First-principles data

## SiAsS (P-1)
r2SCAN+rVV10 results
phonon free energy F$_{ph}$(50 K): 47 meV/atom
phonon free energy F$_{ph}$(100 K): 44 meV/atom
phonon free energy F$_{ph}$(200 K): 29 meV/atom
phonon free energy F$_{ph}$(298 K): 5 meV/atom
phonon free energy F$_{ph}$(600 K): -108 meV/atom
phonon free energy F$_{ph}$(1000 K): -316 meV/atom

## KPb$_{2}$I$_{5}$ (I4/mcm)
r2SCAN+rVV10 results
phonon free energy F$_{ph}$(50 K): 9 meV/atom
phonon free energy F$_{ph}$(100 K): -4 meV/atom
phonon free energy F$_{ph}$(200 K): -45 meV/atom
phonon free energy F$_{ph}$(298 K): -98 meV/atom
phonon free energy F$_{ph}$(600 K): -307 meV/atom
phonon free energy F$_{ph}$(1000 K): -644 meV/atom